Calculated properties

## L11 CoPt
PET-OMat-S (machine-learned potential) results
volume of the conventional unit cell (hexagonal axes, 6 atoms): 81.48 Å³
volume per atom: 13.58 Å³

## tetragonal La2CoAuC (P4/mmm, tetragonal)
r2SCAN results
volume of the conventional unit cell (5 atoms): 104.7 Å³

## orthorhombic SiZr2GeO8 (Pmm2, orthorhombic)
PBE+D3(BJ) results
volume of the conventional unit cell: 127.5 Å³
number of atoms in the cell: 12

## rhombohedral K4SnP2 (R-3m, rhombohedral)
PBEsol results
volume of the conventional unit cell (hexagonal axes, 21 atoms): 751.9 Å³

## tetragonal Y4ZrSb5 (I4/mmm, tetragonal)
r²SCAN+rVV10 results
volume of the conventional unit cell: 567.8 Å³
number of atoms in the cell: 20
volume per atom: 28.39 Å³

## Ba2Pb3O8 (C2/m)
r2SCAN results
volume of the conventional unit cell: 461.8 Å³
number of formula units Z: 2

## Sr4MgO5 (I4/m)
rigid-ion Morse (force field) results
volume of the conventional unit cell (Z = 2): 311.5 Å³

## tetragonal Mn4O3 (P-42m, tetragonal)
r2SCAN results
volume of the conventional unit cell: 90.09 Å³
number of atoms in the cell: 7
volume per atom: 12.87 Å³